Calculations on AlB2-type manganese diboride with WC (remark: not the ground state) yield a total spin moment per formula unit of 1.96 μB. Calculations on titanium dioxide (I4/mmm) with DFT-r2SCAN yield a total spin moment per formula unit of 0.00 μB. Calculations on Cu6 Nb1 Se8 Ta1 (F-43m) with DFT-HSE06 yield a total spin moment per formula unit of 0.00 μB. Calculations on Be1 Cd1 S2 (I-42d) with DFT-r2SCAN yield a total spin moment per formula unit of 0.00 μB. Calculations on La1 P1 Pd1 (P6_3/mmc) with DFT-r2SCAN yield a total spin moment per formula unit of 0.00 μB. With DFT-r2SCAN, we obtain for Y2Ni12As7 (P-6) a total spin moment per formula unit of 0.00 μB. Calculations on Cd1 In16 Mn7 O32 (Cm) with r2SCAN+U yield a total spin moment per formula unit of 5.00 μB. Calculations on Ir2 Mg1 Mn1 (P4/mmm) with DFT-r2SCAN yield a total spin moment per formula unit of 0.00 μB. With r2SCAN+rVV10, we obtain for Ag1 Hg2 In1 S4 (Cm) a total spin moment per formula unit of 0.00 μB. With HSE06+D3, we obtain for Al1 Be2 Cu1 Te4 (I-4) a total spin moment per formula unit of 0.00 μB. With optB88-vdW, we obtain for B3AsSe2 (R3m) a total spin moment per formula unit of 0.00 μB. With DFT-PBE, we obtain for Fe1 O6 Pb2 Ta1 (C2/m) (remark: other calculations of this phase find no net moment) a total spin moment per formula unit of 5.0 μB. Calculations on Ca1 Ni1 Sn2 (Cmcm) with DFT-r2SCAN yield a total spin moment per formula unit of 0.00 μB. With DFT-r2SCAN, we obtain for stannite copper magnesium tin selenide a total spin moment per formula unit of 0.00 μB. With DFT-HSE06, we obtain for cesium hexafluoroplatinate(IV) (Fm-3m) a total spin moment per formula unit of 0.00 μB. With DFT-HSE06, we obtain for Al1 La8 O24 Sc7 (P-1) a total spin moment per formula unit of 0.00 μB.